Ce2HN2 (#164) | r2SCAN meta-GGA | unit cell volume: 77.50 Å³ | number of formula units Z: 1
Ag7S2Se2 (#8) | r2SCAN meta-GGA | unit cell volume (Z = 2): 465.5 Å³
iron carbide Fe2C (#140) | DFT (PBEsol) | cell volume V (Z = 4): 101.0 Å³
MgWO4 (Cmcm) | PET-OMAD-S (machine-learned potential) | volume of the conventional unit cell (24 atoms): 317.9 Å³
HfSi (Cmcm) | r2SCAN meta-GGA | volume of the unit cell (Z = 4): 135.0 Å³ | volume per atom: 16.88 Å³
yttrium scandium sulfide YScS2 (#166) | r2SCAN meta-GGA | cell volume V (hexagonal axes, Z = 3): 232.7 Å³
CaPb2SeTe2 (#71) | PET-OMat-S (machine-learned potential) | cell volume: 394.3 Å³ | number of atoms in the cell: 12 | volume per atom: 32.86 Å³
Pd4Be3P (P4/mmm) | r2SCAN meta-GGA | cell volume (16 atoms): 208.6 Å³
AsGeSe (#12) | HSE06+D3 | unit cell volume (Z = 4): 303.9 Å³ | volume per atom: 25.33 Å³
Hf2In5 intermetallic (#127) | r²SCAN+rVV10 | volume of the unit cell (14 atoms): 320.3 Å³ | volume per atom: 22.88 Å³
TaNb2Bi3 (I41md) | HSE06 hybrid DFT | cell volume: 539.3 Å³ | number of atoms in the cell: 24
Mn10FeNiCo8 intermetallic (#139) | PET-OMat-S (machine-learned potential) | unit cell volume: 466.4 Å³ | number of formula units Z: 2
α-NaVO3 (C2/c) | r2SCAN meta-GGA | cell volume V (Z = 8): 554.0 Å³
B2 CoAl (Pm-3m) | revPBE | unit cell volume (Z = 1): 23.60 Å³ | volume per atom: 11.80 Å³
zinc-blende GaSb | PET-MAD-S 1.6 (machine-learned potential) | unit cell volume (8 atoms): 231.3 Å³
BGaP2 (#160) | DFT (PBE) | cell volume V (hexagonal axes): 193.5 Å³ | number of atoms in the cell: 12
In3GaAs4 (Amm2) | DFT (PBEsol) | conventional cell volume: 452.4 Å³ | number of atoms in the cell: 16 | volume per atom: 28.28 Å³
AlIn2N2P (#44) | r2SCAN meta-GGA | cell volume: 199.7 Å³ | number of atoms in the cell: 12
Hf2ZrZn3 intermetallic (#123) | r2SCAN meta-GGA | unit-cell volume: 107.2 Å³ | number of atoms in the cell: 6
silver tin antimonide Ag4SnSb (#99) | r2SCAN meta-GGA | unit cell volume (Z = 1): 124.5 Å³
yttrium aluminum oxide YAlO3 (#155) | DFT (PBEsol) | unit cell volume (hexagonal axes, 30 atoms): 339.4 Å³
BaCd intermetallic (#221) | DFT-LDA | conventional cell volume: 67.60 Å³ | number of atoms in the cell: 2
zinc-blende GeSi (#216) | PET-OMat-S (machine-learned potential) | unit cell volume: 175.6 Å³ | number of formula units Z: 4
As3TbTe6 (#11) | r²SCAN+rVV10 | unit-cell volume (20 atoms): 600.2 Å³
tantalum gallium carbide Ta4GaC2 (#63) | r2SCAN meta-GGA | volume of the unit cell (28 atoms): 383.6 Å³
hafnium molybdenum arsenide HfMoAs4 (#8) | PET-OMAD-S (machine-learned potential) | cell volume (Z = 2): 214.4 Å³
In2AlAsP2 (Cmc21) | r²SCAN+rVV10 | cell volume V (24 atoms): 586.6 Å³
Al2InGaPSb3 (Amm2) | DFT (PBEsol) | volume of the unit cell: 447.6 Å³ | number of atoms in the cell: 16
NiPdAu2Sn8 (I4/mmm) | SevenNet-l3i5 (machine-learned potential) | unit cell volume: 582.8 Å³ | number of atoms in the cell: 24
Y5InN6 (P2/m) | r²SCAN+D3(BJ) | volume of the conventional unit cell: 170.3 Å³ | number of formula units Z: 1 | volume per atom: 14.19 Å³
CaMgBiH (P4/nmm) | r2SCAN meta-GGA | unit cell volume (8 atoms): 176.3 Å³ | volume per atom: 22.03 Å³
C14H4S12 (P-1) | rVV10 | cell volume (Z = 1): 454.8 Å³